First-principles data

According to DFT-PBEsol, Fe7Ni5 in Pmm2 has a conventional cell volume (12 atoms) of 130.5 Å³.
At the DFT-PBEsol level, LuInTe2 (lutetium indium telluride) in #8 (remark: doubtful: it relaxed to a cell whose proportions differ from the given one's by over 8%) shows a conventional cell volume (8 atoms) of 249.6 Å³ and a volume per atom of 31.20 Å³.
At the PBE+U level, perovskite RbMnF3 in #221 shows a volume of the unit cell of 80.07 Å³ and a number of atoms in the cell of 5.
At the DFT-HSE06 level, Cd3 Mg1 S1 Te3 in #160 shows a volume of the unit cell (hexagonal axes) of 775.6 Å³, a number of formula units Z of 3 and a volume per atom of 32.32 Å³.
At the r²SCAN+rVV10 level, Ba2Sr2Bi2O (barium strontium bismuth oxide) in #139 shows a cell volume V (14 atoms) of 471.5 Å³ and a volume per atom of 33.68 Å³.
At the RPBE level, B2 LiAu shows a unit cell volume of 32.32 Å³ and a number of formula units Z of 1.
According to DFT-PBEsol, Na2S3 (sodium sulfide) in #36 has a conventional cell volume (20 atoms) of 410.4 Å³ and a volume per atom of 20.52 Å³.
According to r²SCAN+rVV10, olivine LiMgPO4 has a cell volume of 275.8 Å³ and a number of formula units Z of 4.
According to PET-OMat-S (machine-learned potential), CoNi2Cu intermetallic in #166 has a volume of the conventional unit cell (hexagonal axes) of 132.1 Å³ and a number of formula units Z of 3.
According to DFT-PBEsol, C1 Hf1 N1 Ta1 in #123 has a cell volume V (4 atoms) of 44.66 Å³.
According to DFT-PBEsol, Hf5Ti3W6 in Pm has a cell volume V of 242.3 Å³ and a number of formula units Z of 1.
According to PET-MAD-S 1.6 (machine-learned potential), Mg3Cd3Sb4 (magnesium cadmium antimonide) in #111 has a unit cell volume of 298.6 Å³ and a number of formula units Z of 1.